Calculated properties

NaAu(IO3)4 [P21/c]
functional: DFT-r2SCAN
unit-cell volume (Z = 2): 549.4 Å³

RbLiHgTe [F-43m]
functional: AM05
cell volume (16 atoms): 490.2 Å³

monoclinic Si2NH7 [P21]
functional: r2SCAN+D4
unit-cell volume (Z = 2): 222.8 Å³

monoclinic barium silver gold fluoride (BaAgAuF6) [C2]
functional: HSE03
unit cell volume: 334.1 Å³
number of atoms in the cell: 18

monoclinic Cd3Sc3As3SeS2 [Cm]
functional: r2SCAN+SOC
cell volume V (24 atoms): 657.5 Å³
volume per atom: 27.40 Å³

trigonal LaAgSeSO8 [P3m1]
functional: DFT-r2SCAN
cell volume V (Z = 1): 189.2 Å³

monoclinic thallium niobium oxide (TlNbO4) [P2/c]
functional: DFT-PBEsol
unit cell volume: 153.3 Å³
number of formula units Z: 2

tetragonal silver indium gallium telluride (Ag2InGaTe4) [I-4]
functional: DFT-r2SCAN
unit cell volume: 518.1 Å³
number of formula units Z: 2

Ru2NbGe [I4/mmm]
functional: DFT-r2SCAN
conventional cell volume: 117.4 Å³
number of atoms in the cell: 8

BiCu2SbSe4 [Pmn21]
functional: r2SCAN+D4
conventional cell volume (Z = 2): 385.1 Å³

tetragonal yttrium nickel germanide (YNi2Ge2) [P4/nmm]
functional: DFT-HSE06
unit-cell volume: 157.0 Å³
number of formula units Z: 2
volume per atom: 15.70 Å³

Zn2SiO4 [I-42d]
functional: r2SCAN+rVV10
unit cell volume (Z = 4): 314.2 Å³

orthorhombic copper platinum oxide (CuPtO3) [Cmmm]
functional: DFT-PBEsol
unit cell volume (Z = 4): 214.7 Å³

tetragonal GeSi3 [P-4m2]
functional: DFT-PBEsol
unit cell volume: 83.06 Å³
number of formula units Z: 1
volume per atom: 20.77 Å³

cubic Ga4SbAs3 [P-43m]
functional: WC
unit cell volume (8 atoms): 195.1 Å³
volume per atom: 24.38 Å³

tetragonal scandium gallium aluminum nitride (ScGa2AlN4) [P-4m2]
functional: MACE-MPA-0 (machine-learned potential)
volume of the conventional unit cell: 96.40 Å³
number of atoms in the cell: 8
volume per atom: 12.05 Å³

C6H4F4Cl2N2 [P-1]
functional: HSE06+D3
cell volume: 238.8 Å³
number of formula units Z: 1

orthorhombic In5AlSb2As4 [Pmm2]
functional: DFT-r2SCAN
unit cell volume: 355.2 Å³
number of formula units Z: 1
volume per atom: 29.60 Å³

wurtzite-derived CdGeN2
functional: DFT-r2SCAN
volume of the conventional unit cell (16 atoms): 209.9 Å³

cubic TiMo intermetallic [Pm-3m]
functional: DFT-PBEsol
unit-cell volume: 30.52 Å³
number of atoms in the cell: 2

tetragonal rubidium potassium selenide (Rb3KSe2) [P-4m2]
functional: DFT-PBEsol
unit cell volume (6 atoms): 243.2 Å³
volume per atom: 40.53 Å³

trigonal barium gallium tin hydride (BaGaSnH) [P3m1]
functional: DFT-PBE
volume of the unit cell: 98.57 Å³
number of atoms in the cell: 4

monoclinic yttrium palladium phosphide (Y3Pd7P4) [C2/m]
functional: DFT-r2SCAN
cell volume (Z = 2): 465.6 Å³

Sc6GeS5 [P6322]
functional: DFT-PBEsol
unit cell volume (Z = 2): 426.0 Å³

rhombohedral strontium gallium oxide (Sr3Ga2O6) [R-3c]
functional: DFT-r2SCAN
unit cell volume (hexagonal axes): 3196 Å³
number of formula units Z: 18

cubic antiperovskite K3AuO
functional: BLYP+D3(BJ)
unit cell volume: 134.3 Å³
number of atoms in the cell: 5

Ba2O2Te [C2/m]
functional: DFT-r2SCAN
volume of the conventional unit cell: 262.2 Å³
number of atoms in the cell: 10
volume per atom: 26.22 Å³

hexagonal zirconium molybdenum aluminum boride (Zr3Mo2Al3B) [P63/mcm]
functional: DFT-r2SCAN
cell volume: 300.4 Å³
number of formula units Z: 2
volume per atom: 16.69 Å³

hexagonal barium aluminum oxide (BaAl4O7) [P63/m]
functional: DFT-HSE06
cell volume: 276.6 Å³
number of atoms in the cell: 24

tetragonal Fr2K2OI2 [I4/mmm]
functional: DFT-PBEsol
volume of the unit cell (14 atoms): 563.3 Å³

tetragonal calcium tin sulfide (CaSnS2) [P4/mmm]
functional: PET-OMat-S (machine-learned potential)
conventional cell volume (Z = 1): 97.29 Å³

rhombohedral manganese selenide (MnSe) [R-3m]
functional: DFT-PBEsol
volume of the conventional unit cell (hexagonal axes, Z = 3): 111.6 Å³